DFT results

| formula | space group | method | result |
|---|---|---|---|
| tetragonal BaMnBiF | P4/nmm | r2SCAN+rVV10 | Ba c-axis RMS displacement at 298 K 0.114 Å; √⟨u_⊥c²⟩ of Ba at 298 K 0.095 Å; Mn c-axis RMS displacement at 298 K 0.112 Å; √⟨u_⊥c²⟩ of Mn at 298 K 0.110 Å; Bi c-axis RMS displacement at 298 K 0.104 Å; √⟨u_⊥c²⟩ of Bi at 298 K 0.100 Å |
| monoclinic Mg5Al7O16 | P2/m | r²SCAN | RMS atomic displacement (O, a axis, 298 K) 0.067 Å; b-axis RMS displacement of O at 298 K 0.065 Å; O c-axis RMS displacement at 298 K 0.065 Å |
| tetragonal NdAsO4 | I41/a | r²SCAN | Nd c-axis RMS displacement at 298 K 0.061 Å; √⟨u_⊥c²⟩ of Nd at 298 K 0.067 Å; As c-axis RMS displacement at 298 K 0.064 Å; √⟨u_⊥c²⟩ of As at 298 K 0.058 Å; O c-axis RMS displacement at 298 K 0.083 Å; √⟨u_⊥c²⟩ of O at 298 K 0.083 Å |
| orthorhombic Cu3MnSe2S2 | Cmm2 | r²SCAN | RMS atomic displacement (Se, a axis, 298 K) 0.104 Å; b-axis RMS displacement of Se at 298 K 0.112 Å; Se c-axis RMS displacement at 298 K 0.108 Å; RMS atomic displacement (S, a axis, 298 K) 0.108 Å; b-axis RMS displacement of S at 298 K 0.104 Å; S c-axis RMS displacement at 298 K 0.108 Å |
| Ba3Te2S | P-3m1 | r2SCAN+rVV10 | Ba c-axis RMS displacement at 298 K 0.108 Å; √⟨u_⊥c²⟩ of Ba at 298 K 0.106 Å; Te c-axis RMS displacement at 298 K 0.107 Å; √⟨u_⊥c²⟩ of Te at 298 K 0.109 Å; S c-axis RMS displacement at 298 K 0.114 Å; √⟨u_⊥c²⟩ of S at 298 K 0.111 Å |
| Ba2CaGa2P4 | C2/m | r2SCAN+rVV10 | RMS atomic displacement (Ga, a axis, 298 K) 0.094 Å; b-axis RMS displacement of Ga at 298 K 0.091 Å; Ga c-axis RMS displacement at 298 K 0.102 Å; RMS atomic displacement (P, a axis, 298 K) 0.095 Å; b-axis RMS displacement of P at 298 K 0.091 Å; P c-axis RMS displacement at 298 K 0.095 Å |
| monoclinic Ba3MgMo2O9 | C2 | r2SCAN+U | RMS atomic displacement (Mo, a axis, 298 K) 0.056 Å; b-axis RMS displacement of Mo at 298 K 0.055 Å; Mo c-axis RMS displacement at 298 K 0.055 Å; RMS atomic displacement (O, a axis, 298 K) 0.083 Å; b-axis RMS displacement of O at 298 K 0.083 Å; O c-axis RMS displacement at 298 K 0.082 Å |
| orthorhombic KNOF2 | Pnma | r²SCAN | RMS atomic displacement (K, a axis, 298 K) 0.165 Å; b-axis RMS displacement of K at 298 K 0.144 Å; K c-axis RMS displacement at 298 K 0.166 Å; RMS atomic displacement (N, a axis, 298 K) 0.168 Å; b-axis RMS displacement of N at 298 K 0.166 Å; N c-axis RMS displacement at 298 K 0.184 Å |